r²SCAN with HSE06's shift gives non-crystalline Si0.55B0.45O1.775 (remark: a learned potential made the glass) a theoretical Tauc gap of 8.09 eV and a refractive index at 633 nm of 1.476.